Crystal	Space group	Functional	Result
Ga5AlNP5	Cm	PBEsol	volume of the unit cell (Z = 2) 445.5 Å³; volume per atom 18.56 Å³
In<sub>2</sub>Ga<sub>2</sub>AsSb<sub>3</sub>	R3m, no. 160	revPBE	volume of the unit cell (hexagonal axes) 784.2 Å³; number of formula units Z 3
GeZrO<sub>4</sub>	Cmmm, no. 65	SevenNet-l3i5 (machine-learned potential)	volume of the unit cell 138.5 Å³; number of atoms in the cell 12; volume per atom 11.54 Å³
yttrium zinc ruthenium oxide Y<sub>2</sub>ZnRuO<sub>6</sub>	P2<sub>1</sub>, no. 4	r²SCAN	volume of the unit cell 252.4 Å³; number of atoms in the cell 20
intermetallic Y<sub>2</sub>Pt<sub>3</sub>Cu	R-3m, no. 166	MACE-MPA-0 (machine-learned potential)	volume of the unit cell (hexagonal axes, Z = 3) 331.0 Å³
Cs<sub>12</sub>Cr<sub>5</sub>O<sub>16</sub>F<sub>7</sub>	R-3m, no. 166	r²SCAN+U	volume of the unit cell (hexagonal axes) 2700 Å³; number of formula units Z 3
aluminum indium gallium oxide AlIn<sub>2</sub>GaO<sub>6</sub>	R3, no. 146	PBEsol	volume of the unit cell (hexagonal axes) 331.5 Å³; number of atoms in the cell 30
zirconium aluminum gallium nitride Zr<sub>6</sub>AlGa<sub>2</sub>N<sub>3</sub>	C2/m, no. 12	PET-OMat-S (machine-learned potential)	volume of the unit cell (Z = 2) 392.3 Å³; volume per atom 16.35 Å³